Simulation summary

formula & symmetry & method & compression modulus [GPa] \\
\hline
AlGa$_{3}$S$_{4}$Cl$_{4}$ & Cm, No. 8 & rVV10 & 24 \\
Sc$_{2}$SbSe & P4/mmm, No. 123 & DFT (LDA) & 85 \\